We ran r²SCAN+rVV10 on C10H6Cu2N4 (C2/c) and found that its elastic constant (C44) is 4.3 GPa, its elastic constant (C55) is 7.2 GPa, its elastic constant (C66) is 1.6 GPa, its elastic constant (C15) is -0.4 GPa, its elastic constant (C25) is -4.0 GPa and its elastic constant (C35) is -2.8 GPa.

When Mg2PtSn2 (P-1) is calculated with r²SCAN, the elastic constant (C44) is 31.3 GPa, the elastic constant (C55) is 2.7 GPa, the elastic constant (C66) is 23.0 GPa, the elastic constant (C14) is 5.6 GPa, the elastic constant (C15) is 0.8 GPa and the elastic constant (C16) is -0.2 GPa.

When La3Ir2Cu2Si4 (Immm) is calculated with r²SCAN, the elastic constant (C11) is 230 GPa, the elastic constant (C12) is 82.3 GPa, the elastic constant (C13) is 67.9 GPa, the elastic constant (C22) is 200 GPa, the elastic constant (C23) is 79.5 GPa and the elastic constant (C33) is 196 GPa.

We ran r²SCAN on Hf2Ti3Rh (R-3m) and found that its elastic constant (C11) is 210 GPa, its elastic constant (C12) is 91.8 GPa, its elastic constant (C13) is 100 GPa, its elastic constant (C33) is 231 GPa, its elastic constant (C44) is 44.2 GPa and its elastic constant (C14) is 9.4 GPa.

We ran r²SCAN on Zr2Al3Si2 (C2/m) and found that its elastic constant (C46) is -5.5 GPa.

When CuPS (Pnma) is calculated with r²SCAN, the elastic constant (C11) is 200 GPa, the elastic constant (C12) is 36.7 GPa, the elastic constant (C13) is 66.2 GPa, the elastic constant (C22) is 128 GPa, the elastic constant (C23) is 68.9 GPa and the elastic constant (C33) is 135 GPa.

We ran r²SCAN on CrFe3Sb4 (P-3m1) and found that its elastic constant (C11) is 129 GPa, its elastic constant (C12) is 60.6 GPa, its elastic constant (C13) is 44.3 GPa, its elastic constant (C33) is 136 GPa, its elastic constant (C44) is 68.0 GPa and its elastic constant (C14) is -1.8 GPa.

When Fe13Ge2 (P-1) is calculated with r²SCAN, the elastic constant (C24) is -17.4 GPa, the elastic constant (C25) is 7.7 GPa, the elastic constant (C26) is 32.8 GPa, the elastic constant (C34) is 5.4 GPa, the elastic constant (C35) is -38.9 GPa and the elastic constant (C36) is -0.4 GPa.

When Ti2RhIr (Cmmm) is calculated with r²SCAN, the elastic constant (C11) is 357 GPa, the elastic constant (C12) is 176 GPa, the elastic constant (C13) is 141 GPa, the elastic constant (C22) is 328 GPa, the elastic constant (C23) is 174 GPa and the elastic constant (C33) is 364 GPa.

When Y3AuN (Cmcm) is calculated with r²SCAN, the elastic constant (C44) is 29.5 GPa, the elastic constant (C55) is 56.5 GPa and the elastic constant (C66) is 41.0 GPa.

We ran r²SCAN on Sr5Si2P (I4/mcm) and found that its elastic constant (C11) is 83.5 GPa, its elastic constant (C12) is 16.9 GPa, its elastic constant (C13) is 21.0 GPa, its elastic constant (C33) is 52.8 GPa, its elastic constant (C44) is 23.0 GPa and its elastic constant (C66) is 31.6 GPa.

When C4H2CoN2O5S (P2_1) is calculated with r²SCAN+rVV10, the elastic constant (C11) is 42.9 GPa, the elastic constant (C12) is 20.8 GPa, the elastic constant (C13) is 27.5 GPa, the elastic constant (C22) is 40.7 GPa, the elastic constant (C23) is 27.7 GPa and the elastic constant (C33) is 137 GPa.

When C10H14B2CdCl4N2O4 (P-1) is calculated with r²SCAN+rVV10, the elastic constant (C11) is 26.3 GPa, the elastic constant (C12) is 14.9 GPa, the elastic constant (C13) is 13.0 GPa, the elastic constant (C22) is 39.3 GPa, the elastic constant (C23) is 30.0 GPa and the elastic constant (C33) is 49.8 GPa.

We ran r²SCAN on Y4Mg3Co2 (P2/m) and found that its elastic constant (C46) is -2.5 GPa.

When MgAg8In2 (C2/m) is calculated with r²SCAN, the elastic constant (C44) is 48.6 GPa, the elastic constant (C55) is 17.1 GPa, the elastic constant (C66) is 46.7 GPa, the elastic constant (C15) is -8.1 GPa, the elastic constant (C25) is 0.9 GPa and the elastic constant (C35) is 7.1 GPa.

When Ir3Al4 (R-3m) is calculated with r²SCAN, the elastic constant (C11) is 345 GPa, the elastic constant (C12) is 137 GPa, the elastic constant (C13) is 132 GPa, the elastic constant (C33) is 317 GPa, the elastic constant (C44) is 70.7 GPa and the elastic constant (C14) is 0.4 GPa.